Crystal	Symmetry	System	Method	Surface ionization potential [eV]
NaCuO2	Amm2, No. 38	(100) face	r²SCAN+U	2.48
Hg2ZnSeTe2	Cm, No. 8	(010) face, 8.8 Å film	HSE03	5.56
PdSO4	C2/c, No. 15	(110) face, terminated by half a plane of Pd over 2 O, from the bulk band edges	DFT-r2SCAN	6.98
melilite-type Sr2ZnSi2O7	-	(100) face, terminated by O over Sr, from the bulk band edges	DFT-r2SCAN	6.95